Computed values

Compound & Space group & Method & Magnetic hardness parameter √(K/(μ₀M_s²)) & Theoretical maximum energy product [kJ/m³] & Spin magnetization [T] \\
\hline
tetragonal RhNi₂Co & I-4m2 & r2SCAN + spin-orbit coupling & 0.60 & 257 & 1.14 \\
monoclinic MnSe₂Br & C2/m & r2SCAN + spin-orbit coupling & 1.08 & 28 & 0.38 \\